First-principles data

formula & symmetry & system & theory & remark & result \\
\hline
W2ReSSe5 & Cm & +3% biaxial strain in the (001) plane & rev-vdW-DF2 & - & average volume per atom 20.7 A^3/atom \\
ZnSc2O4 & Fd-3m & - & DFT-HSE06 & - & computed energy band gap 4.88 eV \\
tetragonal V$_{5}$Mo$_{4}$Zn & P4/mmm, #123 & - & DFT-r2SCAN & - & minimum V–Mo interatomic distance 2.60 angstrom; minimum V–Zn interatomic distance 2.64 angstrom \\
monoclinic LiAlCl$_{4}$ (lithium aluminium chloride) & P2$_{1}$/c, #14 & (100) slab, top layer Cl, then Cl and Al, from the bulk band edges & DFT-HSE06 & - & surface ionization potential (IP) 9.60 eV \\
hexagonal Nb$_{3}$Hf$_{3}$GeSi$_{2}$ & P$\bar{6}$2m, #189 & at the lattice parameters of Zr$_{3}$Hf$_{3}$GeSi$_{2}$ & DFT-PBEsol & - & average DOS within approximately ±0.2 eV of the Fermi level 0.529 states/eV per atom \\
Ge$_{25}$Sb$_{5}$Te$_{53}$S$_{17}$ glass (at.%) & - & - & r2SCAN+rVV10 & a learned potential made the glass; this method failed its lab check; its conductivities tend to be low & thermal conductivity at 100 K from Allen-Feldman theory 0.118 W/mK; thermal conductivity at 150 K from Allen-Feldman theory 0.123 W/mK; thermal conductivity at 200 K from Allen-Feldman theory 0.125 W/mK; thermal conductivity at 250 K from Allen-Feldman theory 0.126 W/mK; thermal conductivity at 400 K from Allen-Feldman theory 0.127 W/mK; thermal conductivity at 500 K from Allen-Feldman theory 0.127 W/mK \\
rhombohedral Co$_{2}$NiAl$_{5}$ & R$\bar{3}$m, #166 & copper substituting for cobalt, dopant: Cu, 12.5% & DFT-PBEsol & - & average DOS within approximately ±0.4 eV of the Fermi level 0.818 states/eV per atom; spin polarization ratio near the Fermi energy -45.88 %; net μ$_{spin}$ per cell 11.16 μB; maximum atom-resolved spin moment 1.325 μB \\
bismuthinite (bismuth sulphide) & - & zirconium substituting for bismuth, crystallographic site 4c, frac. coords. [0.01, 0.25, 0.17] & DD-RSH-CAM & further charges may be stable & trap level E$_{t}$ − E$_{v}$ (2+/+) 0.24 eV; trap depth E$_{c}$ − E$_{t}$ (2+/+) 1.69 eV; trap level E$_{t}$ − E$_{v}$ (+/−) 1.91 eV; trap depth E$_{c}$ − E$_{t}$ (+/−) 0.02 eV \\
tetragonal PtGe$_{3}$O$_{8}$ & P$\bar{4}$2$_{1}$m, #113 & - & DFT-PBEsol & - & average volume per atom 9.8 A^3/atom \\
tetragonal Fe$_{3}$Co$_{4}$Ge & P4/mmm, #123 & (101) slab, top layer a half layer of FeGe, then 2 Co & DFT-r2SCAN & - & surface energy σ 2.72 J m⁻² \\
triclinic HfWO$_{5}$ & P$\bar{1}$, #2 & - & DFT-r2SCAN & - & enthalpy of formation -2.93 eV/atom \\
orthorhombic CsCeCoSe$_{3}$ & Cmcm, #63 & - & r2SCAN+rVV10 & - & V$_{zz}$ at the Cs nucleus 4.72 ×10²¹ V/m²; quadrupole asymmetry parameter for cesium 0.98; absolute value of eQV_zz/h at the cesium nucleus 0.391 MHz; highest NQR transition frequency for Cs 0.075 MHz; V$_{zz}$ at the Co nucleus 1.11 ×10²¹ V/m²; quadrupole asymmetry parameter for cobalt 0.95 \\